LiBe$_{4}$P$_{3}$ [R$\bar{3}$m, rhombohedral] was studied in Boltzmann equation in r2SCAN, where its mean phonon Γ/ω (r2SCAN, 300 K) equals 12.7 %.
Within SOGGA, Pb$_{2}$Hf$_{7}$O$_{16}$ [R$\bar{3}$, rhombohedral] is found to have a calculated min. direct gap of 3.635 eV.
Within r2SCAN, Ho4Ni10In21 [C2/m] is found to have a volume of 19.2 Å^3/atom.
Within r2SCAN with HSE06 band edges, Mg2Au on Ga2AsSb(001) (remark: this method failed its lab check) is found to have an electron barrier height of -0.04 eV and a hole barrier height of 0.45 eV.
Within r2SCAN+rVV10, amorphous (SiO$_{2}$)$_{0.765}$(B$_{2}$O$_{3}$)$_{0.16}$(Li$_{2}$O)$_{0.074}$ (remark: a learned potential made the glass) is found to have a vibrational specific heat (harmonic, T = 500 K) of 1.07 J/(g K) and a vibrational specific heat (harmonic, T = 600 K) of 1.14 J/(g K).
a WSTe/Mo$_{0.5}$W$_{0.5}$S$_{2}$ heterobilayer was studied in r2SCAN+rVV10, where its interlayer binding energy equals 18.24 meV Å⁻², its separation between the two sheets equals 3.70 angstrom and its interface dipole energy equals -0.112 eV.
Within r2SCAN, Sc$_{2}$ZrGaC [P4/mmm, tetragonal] is found to have a volume of 17.9 Å^3/atom.
Within rVV10, Ca$_{2}$CuZn [R3m, rhombohedral] is found to have a lowest zone-centre optic mode frequency (negative when imaginary) of 96.54 1/cm.
YMg8Zn4 [I4/mmm] was studied in r2SCAN, where its number of electrons per f.u. not assigned to any atom equals 0.78.
Within r2SCAN, Ti$_{2}$AuIn [Pmmn, orthorhombic] is found to have a magnetic moment per atom of 0.00 μB/atom.
LuAlO3 [Pnma] (temperature: 350) was studied in Boltzmann equation in r2SCAN, where its Tr(κ$_{L}$)/3 at 350 K from DFT (r2SCAN) and the Boltzmann transport equation equals 9.22 W/(m K), its lattice thermal conductivity along the least conductive direction at 350 K (BTE, r2SCAN) equals 8.57 W/(m K), its r2SCAN Boltzmann-transport lattice thermal conductivity anisotropy (highest/lowest direction) at 350 K equals 1.12, its mean relative spectral width of the phonon modes at 350 K from Boltzmann transport theory at the r²SCAN level equals 1.68 % and its ratio of coherence conductivity κ$_{c}$ to total lattice thermal conductivity κ$_{L}$ at 350 K (BTE with the r2SCAN functional) equals 6.41 %.
Ti2MnIr [P4/mmm] was studied in r2SCAN, where its real permittivity ε′ at 633 nm equals 16 and its imaginary part of the dielectric function at 633 nm equals 35.